Simulation summary

At the DFT (r2SCAN) level, HfZrGa₂ (I-4m2) shows a unit-cell volume of 301.0 Å³ and a number of formula units Z of 4.
At the DFT-PBEsol level, Sc₄STe₅ (C2/m) shows a unit-cell volume of 525.8 Å³, a number of formula units Z of 2 and a volume per atom of 26.29 Å³.